With r2SCAN, we obtain for A15 V3Pt (space group Pm-3n) a minimum V–V interatomic distance of 2.40 Å and a V–Pt nearest-neighbor distance of 2.68 Å.